Calculated properties

| compound | space group | case | method | ZT_max (n-type, T = 900 K, κph scaled from 300 K) |
|---|---|---|---|---|
| orthorhombic Ba2 Te4 Th1 | Pbam | temperature: 300 | derived from AMSET without the carriers' screening of phonons (r2SCAN's bands fitted to HSE06's, with spin-orbit coupling), and from the phonons' Boltzmann equation (r2SCAN+rVV10) | 0.34 |
| hexagonal magnesium polonide | P6_3mc | - | derived from AMSET without the carriers' screening of phonons (r2SCAN's bands fitted to HSE06's, with spin-orbit coupling), and from the phonons' Boltzmann equation (r2SCAN+rVV10) | 0.28 |